Calculated properties

* Ca6ZrO8 [Fm-3m]: Boltzmann equation in the hybrid HSE06 coherence fraction κC/κL at room temperature (HSE06, BTE) 6.45 %, κL anisotropy (max/min) at room temperature from the HSE06 phonon BTE 1.00, min. principal κL (300 K, BTE, HSE06) 6.93 W/(m K), mean relative phonon linewidth at room temperature (BTE, HSE06) 2.03 %, average lattice thermal conductivity at room temperature (HSE06) 6.93 W/(m K)
* ZnNiSi2O6 [C2/c]: Boltzmann equation in the hybrid HSE06 coherence fraction κC/κL at room temperature (HSE06, BTE) 8.72 %, mean phonon Γ/ω (HSE06, 300 K) 2.1 %
* CsCuZrS3 [Cmcm]: Boltzmann equation in the hybrid HSE06 coherence fraction κC/κL at room temperature (HSE06, BTE) 8.54 %, κL anisotropy (max/min) at room temperature from the HSE06 phonon BTE 4.45, min. principal κL (300 K, BTE, HSE06) 0.78 W/(m K), mean relative phonon linewidth at room temperature (BTE, HSE06) 3.64 %, average lattice thermal conductivity at room temperature (HSE06) 2.28 W/(m K)
* KZnAs [P63/mmc]: Boltzmann equation in the hybrid HSE06 coherence fraction κC/κL at room temperature (HSE06, BTE) 2.01 %, κL anisotropy (max/min) at room temperature from the HSE06 phonon BTE 3.34, min. principal κL (300 K, BTE, HSE06) 1.32 W/(m K), mean relative phonon linewidth at room temperature (BTE, HSE06) 2.22 %, average lattice thermal conductivity at room temperature (HSE06) 3.39 W/(m K)
* SrZn2N2 [P-3m1]: Boltzmann equation in the hybrid HSE06 coherence fraction κC/κL at room temperature (HSE06, BTE) 2.64 %, κL anisotropy (max/min) at room temperature from the HSE06 phonon BTE 1.00, HSE06 lattice thermal conductivity along the least conductive direction at room temperature 9.20 W/(m K), mean relative phonon linewidth at room temperature (BTE, HSE06) 2.92 %, average κL at room temperature (HSE06, BTE) 9.22 W/(m K)
* Cu2HgGeTe2Se2 [C2]: Boltzmann equation in the hybrid HSE06 coherence fraction κC/κL at room temperature (HSE06, BTE) 4.48 %, mean relative phonon linewidth at room temperature (BTE, HSE06) 3.33 %